Simulation summary

- RuNi in Pm-3m: DFT-HSE06 (remark: doubtful: it includes the strain energy of another functional's geometry) E_form 0.38 eV atom⁻¹
- RhTeCl bilayer: r2SCAN+rVV10 interlayer separation energy 0.293 J/m^2, interfacial shear stiffness 20.6 GPa/nm, vdW gap between facing atomic planes 3.06 angstrom
- AlThSi2 in P-3m1: r2SCAN, from the Fermi surface mean intraband plasma frequency 4.04 eV
- RbNaMo2O4 in P2/m: r2SCAN+U volume 13.7 Å³ per atom
- Pt2RhNi8 in C2/m: DFT-r2SCAN magnitude of ms(Ni) with SOC 0.89 Bohr magnetons, magnitude of ms(Rh) with SOC 0.90 Bohr magnetons, magnitude of ms(Pt) with SOC 0.36 Bohr magnetons, net spin magnetisation including spin-orbit coupling 8.14 μB per formula unit
- SrSc2O4 in Pnma, O vacancy, site 4c at 0.07 0.25 0.57, in the growth that favours it most: r2SCAN with HSE06 band edges (remark: further charges may be stable) formation energy in the +2 charge state with the Fermi level at the valence band maximum -6.33 eV, formation energy in the +1 charge state with the Fermi level at the valence band maximum -3.26 eV, formation energy in the 0 charge state with the Fermi level at the valence band maximum 0.81 eV
- Cu4Si in Imma: DFT-r2SCAN mass per unit volume 8.01 g/cm^3 [expt.: Cu4Si (phase not stated): density = 7.53 g/cm³]
- Pt3IrNi2 in Cmmm: DFT-r2SCAN average Bader volume per Ni atom 9.9 Å³, average Bader volume per Ir atom 14.9 Å³, average Bader volume per Pt atom 15.8 Å³
- Sc4AlC2Bi in P-6m2: DFT-r2SCAN principal EFG component Vzz at the Bi site -81.2 ×10²¹ V/m², Bi quadrupolar asymmetry parameter ηQ 0.00, magnitude of e²qQ/h at the Bi site 829 MHz, highest nuclear quadrupole resonance frequency of bismuth 138 MHz
- CuIr4La2As3 in P-4m2, neutral interstitial arsenic, 30-atom supercell: DFT-HSE06 density of electronic states g(E) within roughly 0.4 eV on either side of the Fermi level 0.337 states/eV per atom
- Zn(0001)/Li2Te(111): r2SCAN+rVV10 minimum interfacial distance 2.68 angstrom, interface dipole 1.18 eV
- La3Bi2Se in Immm: r2SCAN+rVV10 calculated SOC-corrected band gap 0.00 eV
- SnRhNb6 in Pm-3: DFT-r2SCAN volume-normalised absorption cross-section of a small spherical particle in water over 400–700 nm 11 μm²/μm³, volume-normalised absorption cross-section of a small spherical particle in water over 700–1350 nm 2.5 μm²/μm³
- Hf2ZrIrAg2Al3 in Amm2: DFT-r2SCAN volume 18.0 Å³ per atom
- C6H18B3Cl6N3Ge3 in R3c, constrained to the C6H18B3Cl6N3Si3 lattice: rVV10 modulus of rigidity (Hill average) 7.20 GPa, Young's modulus (Voigt–Reuss–Hill average) 18.82 GPa, elastic stiffness constant C11 29.92 GPa, elastic stiffness constant C12 12.58 GPa, elastic stiffness constant C13 9.99 GPa
- ZnMgSe2 in R3m, interstitial hydrogen, growth conditions most conducive to defect formation: r2SCAN+rVV10 with HSE06 band edges formation energy (EF = Eg/2) 1.78 eV
- amorphous Si94Y6 oxynitride with 35% N: r2SCAN+rVV10 (remark: a learned potential made the glass) Cahill-Watson-Pohl minimum thermal conductivity at T = 300 K 1.3 W m⁻¹ K⁻¹, Cahill–Pohl κ_min(T → ∞) 1.6 W m⁻¹ K⁻¹, longitudinal sound velocity vl 7.31 km/s, transverse speed of sound 4.28 km/s
- LaBi2O4Te in P4/mmm: DFT-r2SCAN mean net atomic charge of La from Bader analysis 2.18 e, mean net atomic charge of Bi from Bader analysis 1.78 e, mean net atomic charge of O from Bader analysis -1.30 e, mean net atomic charge of Te from Bader analysis -0.56 e
- Fm-3m Au(111) on Cmcm ZrSi2(001), fit 3: r2SCAN+rVV10 work of interfacial separation 2.55 J/m^2, minimum interfacial distance 2.37 angstrom, interfacial contact potential 0.848 eV
- Ca2Te5Cl2 in Cmcm: DFT-r2SCAN minimum plasma energy over polarizations 0.02 eV, ratio of the second-largest to the largest principal plasma energy 0.99, planar-surface αs 34 %, T_vis (daylight, 10 nm thick film) 74 %, plasmonic quality factor −ε1/ε2 at 633 nm 4.80, optical reflectance for 633 nm light 68 %
- Al12Pd6Ba in R-3m: DFT-r2SCAN unscreened Drude plasma energy 2.38 eV, smallest principal Drude plasma energy ħω_p 2.08 eV, lowest plasmon energy 13.87 eV, plasmonic quality factor −ε1/ε2 at 633 nm 0.03, solar absorptance of an opaque sample 39 %, T_vis of a 10 nm film 17 %
- RbTbSe2(10-14)/TiPtSn(110): r2SCAN+rVV10 work of interfacial separation 1.03 J/m^2, minimum interfacial distance 2.61 angstrom, interface dipole -1.30 eV
- MnNaO4 in P21/c: DFT-r2SCAN stiffness matrix element C44 12.4 GPa, stiffness matrix element C55 12.4 GPa, stiffness matrix element C66 15.7 GPa, stiffness matrix element C15 -5.7 GPa, stiffness matrix element C25 -4.4 GPa, stiffness matrix element C35 2.9 GPa
- Pd5Ga3 in Cmmm: DFT-r2SCAN ωp 4.74 eV, rms Fermi velocity ⟨v_F²⟩^(1/2) 6.16 ×10⁵ m/s, product of electrical resistivity ρ and carrier mean free path λ 14.7 ×10⁻¹⁶ Ω m², smallest principal plasma frequency 4.46 eV, Drude plasma energy (maximum over directions) 5.07 eV, ρλ along the most favorable axis 12.9 ×10⁻¹⁶ Ω m²